Computed values

r2SCAN+U run on CrZrTaO6 [P42nm] finished: highest phonon frequency = 830 cm-1, mean phonon frequency = 379 cm-1, Debye temperature of the mean phonon frequency = 726 K, widest phonon gap = 36 cm-1, zero point energy = 70.4 meV/atom, isochoric specific heat at 298 K = 0.399 J/(g K)
r²SCAN run on gamma2-Mn5Al8 [R3m] finished: highest phonon frequency = 421 cm-1, mean phonon frequency = 235 cm-1, Debye temperature of the mean phonon frequency = 452 K, widest phonon gap = 0 cm-1, zero point energy = 43.8 meV/atom, isochoric specific heat at 298 K = 0.588 J/(g K)
r2SCAN+rVV10 run on AsCsHgS3 [P21/c] finished: highest phonon frequency = 392 cm-1, highest longitudinal phonon frequency at gamma = 392 cm-1, mean phonon frequency = 157 cm-1, Debye temperature of the mean phonon frequency = 301 K, widest phonon gap = 39 cm-1, zero point energy = 29.2 meV/atom
r²SCAN run on BeLi2S4Si [I-4] finished: highest phonon frequency = 603 cm-1, highest longitudinal phonon frequency at gamma = 603 cm-1, mean phonon frequency = 322 cm-1, Debye temperature of the mean phonon frequency = 617 K, widest phonon gap = 62 cm-1, zero point energy = 59.8 meV/atom
r²SCAN run on μ-Co7Nb6 finished: highest phonon frequency = 321 cm-1, mean phonon frequency = 183 cm-1, Debye temperature of the mean phonon frequency = 350 K, widest phonon gap = 0 cm-1, zero point energy = 34.0 meV/atom, isochoric specific heat at 298 K = 0.312 J/(g K)
r²SCAN run on antifluorite dimagnesium plumbide (remark: may be too low, without LO-TO splitting) finished: highest phonon frequency = 288 cm-1
r²SCAN run on silver scandium indium sulfide Ag2ScInS4 [I-4] finished: highest phonon frequency = 392 cm-1, highest longitudinal phonon frequency at gamma = 392 cm-1, mean phonon frequency = 179 cm-1, Debye temperature of the mean phonon frequency = 343 K, widest phonon gap = 34 cm-1, zero point energy = 33.3 meV/atom
r2SCAN+rVV10 run on As4Si2Sr3 [C2/c] finished: highest phonon frequency = 476 cm-1, highest longitudinal phonon frequency at gamma = 476 cm-1, mean phonon frequency = 175 cm-1, Debye temperature of the mean phonon frequency = 336 K, widest phonon gap = 69 cm-1, zero point energy = 32.5 meV/atom
r2SCAN+rVV10 run on GeMnSe4 [P2/m] finished: highest phonon frequency = 297 cm-1, mean phonon frequency = 157 cm-1, Debye temperature of the mean phonon frequency = 302 K, widest phonon gap = 0 cm-1, zero point energy = 29.3 meV/atom, isochoric specific heat at 298 K = 0.320 J/(g K)
r²SCAN run on barium iron nitride BaFeN2 [C2/c] (remark: may be too low, without LO-TO splitting) finished: highest phonon frequency = 729 cm-1
r2SCAN+rVV10 run on ordered NiPSe1.5S1.5 [P1] finished: highest phonon frequency = 567 cm-1, highest longitudinal phonon frequency at gamma = 565 cm-1, mean phonon frequency = 231 cm-1, Debye temperature of the mean phonon frequency = 442 K, widest phonon gap = 87 cm-1, zero point energy = 42.9 meV/atom
r²SCAN run on KBi2CuS4 [Cmc21] finished: highest phonon frequency = 298 cm-1, highest longitudinal phonon frequency at gamma = 279 cm-1, mean phonon frequency = 141 cm-1, Debye temperature of the mean phonon frequency = 270 K, widest phonon gap = 0 cm-1, zero point energy = 26.2 meV/atom